First-principles data

r2SCAN+D3(BJ) gives WNbS4 (space group P-6m2) a cell volume (Z = 1) of 111.8 Å³.